{"formula": "Nb4RuRhAl6", "sg": "P-3m1", "xc": "DFT-HSE06", "unit cell volume [Å³]": 183.4, "number of atoms in the cell": 12}
{"formula": "YLuCl3F3", "sg": "Fmm2", "xc": "DFT-PBEsol", "unit cell volume (32 atoms) [Å³]": 832.9}
{"formula": "VAu6Ni", "sg": "P4/mmm", "xc": "DFT-PBEsol", "unit cell volume [Å³]": 129.6, "number of atoms in the cell": 8, "volume per atom [Å³]": 16.20}
{"formula": "V3Cr3Ge2", "sg": "Pmm2", "xc": "DFT-r2SCAN", "unit cell volume [Å³]": 99.23, "number of atoms in the cell": 8}
{"formula": "Ba2GdNbO6", "sg": "I4/m", "xc": "r2SCAN+D4", "unit cell volume [Å³]": 305.6, "number of atoms in the cell": 20}
{"formula": "ε-Hf3N2", "xc": "DFT-r2SCAN", "unit cell volume (hexagonal axes) [Å³]": 207.9, "number of atoms in the cell": 15, "volume per atom [Å³]": 13.86}
{"formula": "Mg3SmMnCu", "sg": "Cmmm", "xc": "DFT-PBE", "unit cell volume (48 atoms) [Å³]": 1020}
{"formula": "L21 Co2VAl", "xc": "DFT-r2SCAN", "unit cell volume (16 atoms) [Å³]": 187.2}
{"formula": "GeBiSe3", "sg": "P-31m", "xc": "HSE06+D3(BJ)", "unit cell volume [Å³]": 263.4, "number of formula units Z": 2}
{"formula": "PbS2", "sg": "I4/mcm", "xc": "DFT-HSE06", "unit cell volume (12 atoms) [Å³]": 284.5, "volume per atom [Å³]": 23.71}
{"formula": "SnZnO2", "sg": "P4mm", "xc": "DFT (LDA)", "unit cell volume [Å³]": 190.7, "number of atoms in the cell": 12, "volume per atom [Å³]": 15.89}
{"formula": "LiCu3", "sg": "I4/mmm", "xc": "DFT-PBE", "unit cell volume [Å³]": 97.82, "number of atoms in the cell": 8}
{"formula": "Ca6SnS8", "sg": "Fm-3m", "xc": "DFT-r2SCAN", "unit cell volume (Z = 4) [Å³]": 1456}
{"formula": "Ni2Ag2Zn", "sg": "I4/mmm", "xc": "optB86b-vdW", "unit cell volume (10 atoms) [Å³]": 136.4}
{"formula": "Mn3MoRu2", "sg": "P4/mmm", "xc": "TM", "remark": "doubtful", "unit cell volume (6 atoms) [Å³]": 79.77}
{"formula": "Y3Ru2Al", "sg": "P4/mmm", "xc": "DFT-HSE06", "unit cell volume [Å³]": 125.1, "number of atoms in the cell": 6}